| crystal | space group | case | functional | volume at 300 K by SCPH in a learned potential [Å³ per atom] | vibrational entropy at 300 K by SCPH in a learned potential [J/(mol K)] |
|---|---|---|---|---|---|
| Mn$_2$FeO$_3$ | I$\bar{4}$m2 | temperature: 300 | PET-OMat, anharmonic (SCPH), at 300 K, on a structure that the potential relaxed and DFT didn't | 14.05 | 151.2 |